Calculated properties

formula & symmetry & system & functional & result \\
\hline
Mo6Fe7 & R-3m & neutral Mo vacancy, site 6c at 0 0 0.45, Mo-rich & r2SCAN meta-GGA & defect formation energy 1.95 eV \\
AlB2-type ZrB$_{2}$ & P6/mmm, no. 191 & uniaxial strain ∥ [1$\bar{1}$00]: -2.4% & r2SCAN meta-GGA & lowest optical phonon at the zone centre (negative if imaginary) 448.7 cm⁻¹ \\